According to HSE06, Sr4TaSbN2O6 (Amm2) has a unit cell volume (Z = 2) of 411.1 Å³ and a volume per atom of 14.68 Å³. According to HSEsol, AgZn2InTe4 (I-42m) has a unit cell volume of 484.6 Å³ and a number of formula units Z of 2. According to r²SCAN, CaIrSn (Pnma) has a unit cell volume (Z = 4) of 260.9 Å³. At the GGA-PBEsol level, CoRh2CuAl8 (Cmmm) shows a unit cell volume (Z = 2) of 387.2 Å³. According to HSE06+D3, Re3B (Cmcm) has a unit cell volume of 189.9 Å³ and a number of formula units Z of 4. At the r²SCAN level, Ca3Pd2Ge3 (Cmcm) shows a unit cell volume of 676.2 Å³ and a number of formula units Z of 4. At the r2SCAN+U level, Cs3Fe2W9O30 (Cm) shows a unit cell volume (88 atoms) of 1345 Å³. According to HSE06, CoIn16Si15O48 (P312) has a unit cell volume (Z = 1) of 1066 Å³. At the r²SCAN level, ScAgAl (P63/mmc) shows a unit cell volume (Z = 2) of 112.2 Å³ and a volume per atom of 18.70 Å³. According to PET-OMat-S (machine-learned potential), MgYSn2 (I4/mmm) has a unit cell volume (Z = 2) of 198.7 Å³ and a volume per atom of 24.83 Å³. According to MS-PBEl, Zr3IrGa5 (P-62m) has a unit cell volume (Z = 1) of 155.5 Å³. According to r2SCAN+rVV10, Pd4Pb5 (R3m) has a unit cell volume (hexagonal axes) of 614.5 Å³ and a number of atoms in the cell of 27. According to MACE-MPA-0+D3(BJ) (machine-learned potential), AgHg2InS4 (I-42m) has a unit cell volume (16 atoms) of 404.6 Å³. According to GGA-PBEsol, Ba2LaNbO6 (C2/m) has a unit cell volume (20 atoms) of 316.0 Å³. At the r²SCAN level, Tl2ThF6 (P-62m) shows a unit cell volume (Z = 1) of 157.0 Å³ and a volume per atom of 17.45 Å³. At the vdW-DF-cx level, Cu3Au-type Pt3Sn shows a unit cell volume (4 atoms) of 65.45 Å³.